First-principles data

Compound  Space group  Case  Functional  Remark  Result
AlGeO3  P-31m, No. 162  temperature: 300, mass of: Ge, mass: 27.0  Boltzmann equation in r2SCAN, with Ge's mass set to 27  -  mean lattice thermal conductivity at 300 K by the Boltzmann equation in r2SCAN, with one element's mass changed 54.79 W/(m K); lattice thermal conductivity in its best direction at 300 K by the Boltzmann equation in r2SCAN, with one element's mass changed 64.62 W/(m K); lattice thermal conductivity in its worst direction at 300 K by the Boltzmann equation in r2SCAN, with one element's mass changed 35.13 W/(m K); ratio of the best direction's lattice thermal conductivity to the worst's at 300 K by the Boltzmann equation in r2SCAN, with one element's mass changed 1.84; mean lattice thermal conductivity with one isotope of each element at 300 K by the Boltzmann equation in r2SCAN, with one element's mass changed 55.47 W/(m K); mean width of the phonons, as a share of their frequency, at 300 K by the Boltzmann equation in r2SCAN, with one element's mass changed 0.52 %
LiCrGeO4  Imma  temperature: 300, mass of: Li, mass: 65.0  Boltzmann equation in r2SCAN, with Li's mass set to 65  without scattering by spins  mean lattice thermal conductivity at 300 K by the Boltzmann equation in r2SCAN, with one element's mass changed 17.53 W/(m K); lattice thermal conductivity in its best direction at 300 K by the Boltzmann equation in r2SCAN, with one element's mass changed 18.65 W/(m K); lattice thermal conductivity in its worst direction at 300 K by the Boltzmann equation in r2SCAN, with one element's mass changed 16.38 W/(m K); ratio of the best direction's lattice thermal conductivity to the worst's at 300 K by the Boltzmann equation in r2SCAN, with one element's mass changed 1.14; mean lattice thermal conductivity with one isotope of each element at 300 K by the Boltzmann equation in r2SCAN, with one element's mass changed 18.55 W/(m K); lattice thermal conductivity along a at 300 K by the Boltzmann equation in r2SCAN, with one element's mass changed 18.65 W/(m K)